half-Heusler CePtBi was studied in DFT-HSE06, where its calculated bandgap equals 0.05 eV.

Within r²SCAN+rVV10 with HSE06 band edges, the PtTe/single-layer PdSe₂ junction (remark: this method failed a lab check: a barrier's change between two contacts, against spectra) is found to have an n-SBH of 1.135 eV and a p-SBH of 1.11 eV.

Within r²SCAN+rVV10, monoclinic AgNO₂ in C2, #5 is found to have a m_h* (∥ b) of 1.1 m0, an effective hole mass along a direction tilted 13° from the normal to the a–b plane of 1.5 m0 and a hole effective mass at 13° from the a axis of 2.4 m0.

Within r²SCAN+U, triclinic Cs₃Mn₃V₄O₁₆ in P1̄, #2 is found to have a hole effective mass along the a axis of 3.5 m0.